* CsHgBi (P3121): PBE mean atomic volume 51.3 Å³ per atom
* RbSbBr4 (Pnna): r2SCAN+rVV10 mean atomic volume 36.2 Å³ per atom